DFT results

Formula	Symmetry	Functional	Remark	Result
ScInAlN3	Cm	DFT-PBEsol	-	unit-cell volume (24 atoms) 316.8 Å³
PdRuSc$_{2}$	P4/mmm, no. 123	DFT-r2SCAN	-	volume of the unit cell 67.91 Å³; number of formula units Z 1
V$_{2}$Zr$_{3}$Si$_{3}$	P6$_{3}$/mcm, no. 193	DFT-PBEsol	-	volume of the unit cell 257.1 Å³; number of atoms in the cell 16
Ca2AuN	R-3m	DFT-r2SCAN	-	unit-cell volume (hexagonal axes) 241.9 Å³; number of formula units Z 3; volume per atom 20.16 Å³
Ti$_{3}$O	P$\bar{3}$1c, no. 163	DFT-r2SCAN	-	unit cell volume 216.0 Å³; number of atoms in the cell 16
C$_{6}$H$_{4}$BrNO	P2$_{1}$/c, no. 14	r²SCAN+D3(BJ)-ATM	-	unit cell volume 620.1 Å³; number of formula units Z 4
Ti$_{3}$NbGe$_{4}$	Pmmm, no. 47	DFT-PBEsol	-	unit-cell volume (8 atoms) 126.2 Å³; volume per atom 15.78 Å³
Hg$_{3}$Au$_{2}$Y$_{2}$	C2/m, no. 12	DFT-PBEsol	-	volume of the conventional unit cell (14 atoms) 307.4 Å³
ZrS$_{2}$	P2$_{1}$/c, no. 14	DFT-PBEsol	-	volume of the conventional unit cell 238.4 Å³; number of formula units Z 4
ordered MgS$_{0.5}$Se$_{0.25}$Te$_{0.25}$	Amm2, no. 38	DFT-r2SCAN	-	unit cell volume 417.4 Å³; number of atoms in the cell 16
Al3BAs2P2	Cm	GAM	-	unit cell volume 312.6 Å³; number of formula units Z 2
Cu	-	DFT (LDA)	-	unit cell volume (4 atoms) 43.75 Å³
TaNbN2	P2/m	PET-OMAD-S (machine-learned potential)	-	conventional cell volume 126.0 Å³; number of formula units Z 3; volume per atom 10.50 Å³
CsF$_{2}$	I4/mmm, no. 139	WC	-	cell volume V 123.4 Å³; number of atoms in the cell 6
BaSb$_{2}$O$_{4}$	C222$_{1}$, no. 20	r²SCAN+rVV10	-	unit cell volume (Z = 8) 983.4 Å³
NiPtGeSi	Pm, no. 6	DFT-PBE	-	conventional cell volume (Z = 2) 116.7 Å³
Sr$_{3}$Ba$_{3}$P$_{3}$ICl$_{2}$	Cm, no. 8	DFT-HSE06	-	unit-cell volume 832.6 Å³; number of atoms in the cell 24
Bi$_{2}$CuAgO$_{2}$Se$_{2}$	P$\bar{4}$m2, no. 115	MACE-MPA-0 (machine-learned potential)	-	volume of the conventional unit cell 149.4 Å³; number of atoms in the cell 8
CuTa	Pm$\bar{3}$m, no. 221	PET-OMat-S (machine-learned potential)	-	unit cell volume (Z = 1) 30.21 Å³; volume per atom 15.11 Å³
AlCu	Cmcm, no. 63	EAM (force field)	doubtful: it relaxed to a cell whose proportions differ from the given one's by over 8%	unit cell volume 101.8 Å³; number of atoms in the cell 8
Hf2SiMoN4	P4mm	PET-OMat-S (machine-learned potential)	-	unit-cell volume 87.59 Å³; number of atoms in the cell 8
Hg$_{2}$PoTe	P4/mmm, no. 123	r²SCAN+SOC	-	volume of the conventional unit cell (4 atoms) 118.9 Å³
In(SeO3)F	P-1	DFT-r2SCAN	-	unit cell volume 171.7 Å³; number of formula units Z 2; volume per atom 14.31 Å³
InSnAu$_{4}$Sb$_{2}$Bi$_{4}$	Pm, no. 6	DFT-HSE06	-	cell volume 326.7 Å³; number of atoms in the cell 12; volume per atom 27.22 Å³